DFT results

Compound, Space group, System, Functional, Remark, Result
CsTl2InCl6, R-3, -, r2SCAN+rVV10, -, "Cs 5p electron count per atom (filled states) 6.0; cesium 5p band centre (filled states only, valence band top at zero) -6.42 eV; Tl 6s electron count per atom (filled states) 1.9; thallium 6s band centre (filled states only, valence band top at zero) -2.84 eV; Tl 6p electron count per atom (filled states) 0.7; In 5s electron count per atom (filled states) 0.8"
CoSbP, P2_1/c, -, r2SCAN + SOC, "The undoped crystal's own electrons and holes change the coefficient by 10 μV/K or more up to 10¹⁸ per cm³ at 300 K, up to 10¹⁹ at 600 K and up to 10²⁰ at 900 K, and the second set's often at heavier doping and lower temperature too. Those values hang on the gap, and on giving electrons and holes the same relaxation time. r2SCAN usually makes a gap too narrow. HSE06 gives these bands a gap of 0.28 eV", 300 K intrinsic carrier concentration 5.7e+17 cm⁻³; 600 K intrinsic carrier concentration 1.3e+19 cm⁻³; 900 K intrinsic carrier concentration 5.5e+19 cm⁻³
LiBrF4, I-4, -, HSE06, -, theoretical energy band gap 5.2 eV
AgCu2NbSe4, P-42m, -, r2SCAN+rVV10, -, ab-plane effective electron mass 1.0 m_0; me* along c 1.5 m_0
BiFe2SnO6, P1, -, r2SCAN+U, -, hull distance 85 meV per atom; mass density 7.23 g/cm³; ΔHf (incl. SOC) -1.543 eV atom⁻¹
BiAuO2, R-3m, -, r2SCAN, -, density of states effective mass for electrons 0.45 m_0; effective density of states in the conduction band at 300 K 7.6e+18 cm⁻³; energy of the next conduction band above the lowest one 3.21 eV; mh 1.2 m_0; mdh* 5.6 m_0; effective density of states for holes at T = 300 K 3.3e+20 cm⁻³
PtN2S2, C2/m, "Si replacing N, in equilibrium with the phases into which the crystal would decompose", r2SCAN+rVV10 with HSE06 band edges, -, formation energy with the Fermi level at midgap 5.67 eV
Cu2Au2Zn7, C2/m, -, r2SCAN, -, bulk elastic modulus 117 GPa
Lu3CuO6, P-1, at 600 K, r2SCAN, -, median phonon MFP for thermal transport 37 nm; median phonon group velocity (heat-carrying modes) 2.7 km/s; τ_median of heat-conducting phonons 13 ps
YCuP, P-6m2, -, HISS, without LO-TO splitting, top zone-centre optical mode 353 1/cm
LaTiSiO5, C2/c, -, r2SCAN+U, -, hull distance 0.0 meV per atom; mass density 4.91 g/cm³
Ba2YAg3Bi4, P-4m2, -, r2SCAN+rVV10, -, volume 31 Å^3/atom
CaB2C2, I4/mcm, electrons in the conduction band, HSE06 + SOC, -, absolute Seebeck coefficient S(T = 600 K) at doping level N = 1e+18 cm⁻³ -590 μV K⁻¹; absolute Seebeck coefficient S(T = 600 K) at doping level N = 1e+19 cm⁻³ -392 μV K⁻¹; absolute Seebeck coefficient S(T = 600 K) at doping level N = 1e+20 cm⁻³ -204 μV K⁻¹; absolute Seebeck coefficient S(T = 600 K) at doping level N = 1e+21 cm⁻³ -73 μV K⁻¹
Sc2CI2, P-3m1, -, r2SCAN+rVV10, -, density of states effective mass for electrons 2.4 m_0; effective density of states in the conduction band at 300 K 9.3e+19 cm⁻³; energy of the next conduction band above the lowest one 2.36 eV; mh 0.50 m_0; mdh* 1.1 m_0; effective density of states for holes at T = 300 K 2.7e+19 cm⁻³
hexagonal magnesium boron nitride, -, electrons in the conduction band, HSE06 + SOC, -, absolute Seebeck coefficient S(T = 900 K) at doping level N = 1e+18 cm⁻³ -508 μV K⁻¹; absolute Seebeck coefficient S(T = 900 K) at doping level N = 1e+19 cm⁻³ -312 μV K⁻¹; absolute Seebeck coefficient S(T = 900 K) at doping level N = 1e+20 cm⁻³ -133 μV K⁻¹
Li8N2Te, I4_1md, "vanadium replacing Li, site 8b at 0 0.15 0.18", r2SCAN with HSE06 band edges, -, emission FWHM at 300 K for hole capture in charge state +1 0.53 eV
In4PAsSb2, P3m1, -, PBEsol, -, "softest optical mode frequency at q = 0 (negative if unstable) 26.69 1/cm; isotropic average of the lattice thermal conductivity tensor at 300 K 7.411 W/mK; κ_lat ⊥ c at 300 K 8.063 W/mK; c-axis component of the lattice thermal conductivity tensor at 300 K 6.107 W/mK; κl,avg (300 K, no isotope scattering) 7.436 W/mK"
Ta2Se, P4/ncc, -, r2SCAN+D4, -, magnetic moment per atom 0.0 Bohr magnetons per atom
In2CrTiF8, P-1, at 300 K, r2SCAN+U+rVV10, -, κ_lat 1.5 W/mK; monoisotopic lattice thermal conductivity 1.5 W/mK; lattice thermal conductivity κL for 100 nm grains 1.4 W/mK; thermal diffusivity of the lattice 0.59 mm²/s; CV/V 2.49 MJ/(m³ K); heat-capacity-weighted anharmonic linewidth (% of frequency) 6.3
YSc2Cu, Pnma, -, r2SCAN, -, volume 23 Å^3/atom
"glassy Ta2O5-Bi2O3 (29 mol% Bi2O3, balance Ta2O5)", -, -, r2SCAN+rVV10, a learned potential made the glass, ρ 8.11 g/cm³
FePt2Hg, P4/mmm, on the lattice of FePt2Zn, PET-OMat-S (machine-learned potential), -, softest optical mode frequency at q = 0 (negative if unstable) 89.46 1/cm
Mg2PdSi2, P4/mbm, -, r2SCAN, -, N_4d(EF) of Pd in states/(eV·Pd atom) 0.19; N_3p(EF) of Si in states/(eV·Si atom) 0.28
FeRh4ZnAl2, P4/mmm, -, r2SCAN, -, first-neighbor distance r(Fe–Rh) 2.57 angstrom; first-neighbor distance r(Rh–Al) 2.57 angstrom; first-neighbor distance r(Rh–Zn) 2.59 angstrom
TiPtTe4, P2/m, -, rev-vdW-DF2, -, E_f -0.4 eV atom⁻¹
CdZn4SeTe4, R3m, -1.2% biaxial strain in the (10-10) plane, PET-MAD-S 1.6 (machine-learned potential), without LO-TO splitting, top zone-centre optical mode 225 1/cm
Rb2BaHg2S4, C2/m, -, r2SCAN+rVV10, -, "m*h,∥c 0.95 m_0; m*h,b 1.2 m_0; hole effective mass perpendicular to the bc plane 19 m_0"
SrIn2Se4, I422, -, r2SCAN+rVV10 shifted to the HSE06 gap, -, theoretical E_onset − Eg 0.08 eV; direct absorption onset at α = 10 μm⁻¹ 3.20 eV; direct optical absorption coefficient α at λ = 589 nm 0.00 per μm; ideal solar conversion efficiency of a 0.5 micron thick PV cell without phonon-assisted absorption 8.3 %
Sc2Cu3Al5, Cmc21, -, PBEsol, -, E_f -0.4 eV atom⁻¹
BaSrScSbO6, R3, -, MACE-MPA-0 (machine-learned potential), -, softest optical mode frequency at q = 0 (negative if unstable) -32.35 1/cm
TiIrBi, F-43m, -, r2SCAN, -, ratio of bulk to shear moduli (K/G) 2.92; longitudinal speed of sound 4.27 km/s; vt 2.07 km/s; mean acoustic wave velocity 2.32 km/s; Debye temp. 253 K; minimal lattice thermal conductivity (k_min) 0.62 W/mK
C10H6CrO5, P-1, -, HSE06, -, theoretical minimum direct band gap 3.39 eV; theoretical Eg (with SOC) 3.36 eV